Crystal, Space group, Case, Functional, Remark, Result
In2Y9La, P4/mmm, -, DFT (r2SCAN), -, lanthanum electric field gradient (V_zz) 4.53 ×10²¹ V/m²; asymmetry parameter of the electric field gradient at La 0.00; absolute value of eQV_zz/h at the lanthanum nucleus 22.5 MHz; highest-frequency La NQR line 4.83 MHz; indium electric field gradient (V_zz) 1.53 ×10²¹ V/m²; asymmetry parameter of the electric field gradient at In 0.00
Sn3K2Br8, C2/m, -, r²SCAN+rVV10, -, distance to the convex hull 57 meV/atom; energy of cohesion 3.00 eV atom⁻¹; density 3.70 g/cm3; formation energy with SOC -1.141 eV atom⁻¹
C13H18N6O, P-1, -, r²SCAN+rVV10, -, oxygen electric field gradient (V_zz) 15.7 ×10²¹ V/m²; asymmetry parameter of the electric field gradient at O 0.99; absolute value of eQV_zz/h at the oxygen nucleus 9.74 MHz; highest-frequency O NQR line 2.58 MHz
TlAlMo2O8 (thallium aluminum molybdate), P-3m1, -, DFT (r2SCAN), -, average QTAIM charge of Tl 0.87 e; average QTAIM charge of Al 2.62 e; average QTAIM charge of Mo 2.75 e; average QTAIM charge of O -1.12 e
YRh4In3, P4/mmm, -, DFT (r2SCAN), -, heat of formation -0.68 eV atom⁻¹
HFeO2, P1, "neutral oxygen vacancy (VO) (site 3 of 4), 32-atom cell", rVV10, -, net spin magnetic moment per cell 0.000 Bohr magnetons; largest single-site spin moment (m_max) 3.560 Bohr magnetons
In2Pd2O7 pyrochlore, -, -, DFT (r2SCAN), -, distance to the convex hull 0.0 meV/atom; energy of cohesion 4.17 eV atom⁻¹; density 7.49 g/cm3
MoSrBa2O6, P21/c, -, DFT (r2SCAN), -, elastic stiffness constant C44 27.9 GPa; elastic stiffness constant C55 35.3 GPa; elastic stiffness constant C66 45.7 GPa; elastic stiffness constant C15 -9.2 GPa; elastic stiffness constant C25 10.6 GPa; elastic stiffness constant C35 -2.9 GPa
ordered Mg0.2Hg0.6Zn0.2Te, R3m, +2.4% uniaxial strain along [11-20], hybrid DFT (HSE06), -, calculated electronic band gap 0.46 eV
Sr3In2O6, I4/mmm, "(001) surface, ending in O over Sr, from the bulk band edges", DFT (r2SCAN), -, E_vac − E_CBM 3.16 eV
MgCuCsS2, Cmme, -, r²SCAN+rVV10, -, V/N 25.3 Å³ per atom
post-perovskite diiron trioxide, Cmcm, -2.4% biaxial strain in the (001) plane, rigid-ion Morse (force field), -, "strain energy 16.55 meV/atom; average in-plane normal stress (+ tensile, − compressive) -12.66 GPa"
wurtz-stannite GaCd2AgS4, -, at 300 K, DFT (r2SCAN), -, phonon frequency at 50% of cumulative κ_lat (grain size 100 nm) 33 cm⁻¹; phonon frequency at 90% of cumulative κ_lat (grain size 100 nm) 90 cm⁻¹
TcNd6O12, R-3, -, DFT (r2SCAN), 4f levels left out, distance to the convex hull 0.0 meV/atom; density 6.67 g/cm3; net magnetic moment excluding 4f moments 1 μB per formula unit
chalcopyrite copper aluminum selenide, -, n-type carriers, r²SCAN with spin–orbit coupling, -, maximum PF/τ at 600 K with a Seebeck coefficient of at least 100 μV/K in magnitude 4.3 ×10¹⁰ W/(m K² s); maximum PF/τ at 900 K with a Seebeck coefficient of at least 100 μV/K in magnitude 8.6 ×10¹⁰ W/(m K² s)
BaCa4Co2N4, P4/ncc, at 300 K, DFT (r2SCAN), -, κ_L along a 3.3 W/(m·K); lattice thermal conductivity along the b axis 3.3 W/(m·K); LTC along the c-axis 5.4 W/(m·K)
In2Au8Ca, C2/m, -, DFT (r2SCAN), -, Au 5d electron count per atom (filled states) 9.7; occupied Au 5d band centre relative to E_F -4.69 eV; In 5s electron count per atom (filled states) 1.3; occupied In 5s band centre relative to E_F -6.08 eV; In 5p electron count per atom (filled states) 2.4; occupied In 5p band centre relative to E_F -4.28 eV
Ba2SrSeO6, Fm-3m, -, r²SCAN with HSE06 band edges, only lower bounds, Fermi-level limit for hole doping measured upward from the top of the valence band 1.17 eV; n-type doping limit (E_CBM − E_F) 1.95 eV
tetragonal dicopper sulfide, -, "substitutional bromine impurity at the sulfur site (BrS), in the growth that favours it most", r²SCAN with HSE06 band edges, -, formation energy in the +1 charge state with the Fermi level at the valence band maximum 0.63 eV; formation energy in the 0 charge state with the Fermi level at the valence band maximum 2.34 eV
Cu5NiCoRu3, P4mm, at 8 GPa, hybrid DFT (HSE06), -, magnetization M 0.67 μ_B/atom
ZrAg2Sr2S5, C2/m, hole-type charge carriers, HSE06 with spin–orbit coupling, -, Seebeck coefficient at 300 K and a carrier concentration of 1e+18 cm⁻³ 446 uV/K; Seebeck coefficient at 300 K and a carrier concentration of 1e+19 cm⁻³ 253 uV/K; Seebeck coefficient at 300 K and a carrier concentration of 1e+20 cm⁻³ 95 uV/K; Seebeck coefficient at 300 K and a carrier concentration of 1e+21 cm⁻³ 26 uV/K
Ir2MnV, P4/mmm, -, DFT (r2SCAN), -, on-site magnetic moment m_V -1.10 Bohr magnetons; on-site magnetic moment m_Mn 3.15 Bohr magnetons; on-site magnetic moment m_Ir -0.04 Bohr magnetons
Al3Cu2Y, P6/mmm, -, DFT (PBEsol), -, lowest optical-branch frequency at the BZ center (negative for an imaginary mode) 123.1 cm⁻¹
Pb2AsAt, R-3m, -, r²SCAN+rVV10, -, Drude plasma energy ħΩ_p 0.84 eV; rms band velocity at the Fermi level 4.61 ×10⁵ m/s; product of electrical resistivity ρ and carrier mean free path λ 350 ×10⁻¹⁶ Ω m²; lowest free-carrier plasma energy 0.71 eV; maximum plasma frequency 0.90 eV; electrical resistivity times electron mean free path (ρ·λ) for transport along the best axis 323 ×10⁻¹⁶ Ω m²